First-principles data

We ran PET-OMat-S (machine-learned potential) on Fe3B (space group I-42m) and found that its volume of the conventional unit cell is 307.0 Å³ and its number of atoms in the cell is 32.

When Ba₃CoV₂O₉ (space group P3̄m1, no. 164) is calculated with r²SCAN, the volume of the conventional unit cell is 187.2 Å³ and the number of atoms in the cell is 15.

We ran LAK on TaPd (space group P4/nmm) and found that its volume of the conventional unit cell is 68.91 Å³ and its number of atoms in the cell is 4.

When Cs₂AgCuO₂ (space group P2₁/c, no. 14) is calculated with r²SCAN, the volume of the conventional unit cell is 325.8 Å³ and the number of formula units Z is 2.

We ran PET-OMat-S (machine-learned potential) on filled skutterudite CeFe4P12 (space group Im-3) and found that its volume of the conventional unit cell is 471.9 Å³ and its number of formula units Z is 2.

We ran r2SCANh on CsRbScAgF₆ (space group R3, no. 146) and found that its volume of the conventional unit cell (hexagonal axes, 30 atoms) is 527.6 Å³.

When CeRuSiH (space group P4/nmm, no. 129) is calculated with GGA-PBEsol, the volume of the conventional unit cell is 119.8 Å³ and the number of atoms in the cell is 8.

When V₂Re (space group P3̄m1, no. 164) is calculated with r²SCAN, the volume of the conventional unit cell (3 atoms) is 40.80 Å³.

We ran SCAN+rVV10 on LuScS₂BrCl (space group Pmm2, no. 25) and found that its volume of the conventional unit cell is 151.6 Å³, its number of atoms in the cell is 6 and its volume per atom is 25.26 Å³.

We ran r²SCAN on Mg₃Nb₂ (space group R3̄m, no. 166) and found that its volume of the conventional unit cell (hexagonal axes, 15 atoms) is 297.1 Å³.

When Li₃Ag (space group Fm3̄m, no. 225) is calculated with r2SCAN+rVV10, the volume of the conventional unit cell is 264.2 Å³ and the number of atoms in the cell is 16.

When CsAu (space group Fm3̄m, no. 225) is calculated with r²SCAN, the volume of the conventional unit cell (8 atoms) is 385.9 Å³.

When Bi₂Mo₃O₁₂ (space group Pba2, no. 32) is calculated with r²SCAN, the volume of the conventional unit cell is 1195 Å³ and the number of atoms in the cell is 68.

We ran GGA-PBEsol on ordered Rb₀.₅Li₀.₅O₃ (space group C2/m, no. 12) and found that its volume of the conventional unit cell is 221.6 Å³ and its number of atoms in the cell is 16.

We ran r2SCAN+rVV10 on Ti₃NbVO₁₁ (space group P2₁/m, no. 11) and found that its volume of the conventional unit cell is 371.2 Å³, its number of atoms in the cell is 32 and its volume per atom is 11.60 Å³.

When Cs₂KRhCl₆ (space group Fm3̄m, no. 225) is calculated with r²SCAN, the volume of the conventional unit cell (40 atoms) is 1205 Å³.

We ran r2SCAN+rVV10 on Na₂NpI₈ (space group C2/m, no. 12) and found that its volume of the conventional unit cell (22 atoms) is 950.4 Å³.

We ran MACE-MPA-0+D3(BJ) (machine-learned potential) on PtSiSe2TeS (space group Cm) and found that its volume of the conventional unit cell (Z = 2) is 258.0 Å³ and its volume per atom is 21.50 Å³.

We ran r²SCAN on Mg₅Zn(NO₃)(OH)₇F₄ (space group P2₁, no. 4) and found that its volume of the conventional unit cell is 544.3 Å³ and its number of atoms in the cell is 56.

When NiBr₂ (space group R3̄m, no. 166) is calculated with LDA, the volume of the conventional unit cell (hexagonal axes, Z = 3) is 193.7 Å³.

When WZ AlAs is calculated with GGA-PBE, the volume of the conventional unit cell is 94.24 Å³, the number of atoms in the cell is 4 and the volume per atom is 23.56 Å³.

We ran GFN1-xTB (tight binding) on Ti₄CN (space group F222, no. 22) and found that its volume of the conventional unit cell is 300.0 Å³ and its number of atoms in the cell is 24.

We ran r2SCAN+U on WSiO₄ (space group I4₁/amd, no. 141) and found that its volume of the conventional unit cell is 253.4 Å³, its number of atoms in the cell is 24 and its volume per atom is 10.56 Å³.

When ordered Cs₀.₅Rb₀.₅LiS (space group P4mm, no. 99) is calculated with r²SCAN, the volume of the conventional unit cell (6 atoms) is 149.8 Å³.